[DFT (PBEsol)] TaWV2Ge2 in P4mm: lowest zone-centre optic mode frequency (negative when imaginary) = 71.60 cm⁻¹
[r2SCAN meta-GGA] NbRhSb in F-43m: σ_abs/V for a small spherical nanoparticle in water at λ = 400–700 nm = 5.9 μm²/μm³, σ_abs/V for a small spherical nanoparticle in water at λ = 700–1350 nm = 5.4 μm²/μm³
[r2SCAN meta-GGA] gamma′-Co3Ta, +0.75% biaxial strain in the (001) plane: lowest zone-centre optic mode frequency (negative when imaginary) = 172.6 cm⁻¹
[r2SCAN meta-GGA] La2MgPd4Zn3 in P-4m2: dNN(Pd–Zn) = 2.53 Å, dNN(Mg–Pd) = 2.65 Å, dNN(La–Zn) = 3.24 Å